First-principles data

DFT-PBE gives Cr4Rh3Ge in P4/mmm a total magnetic moment per formula unit of 0.00 μB.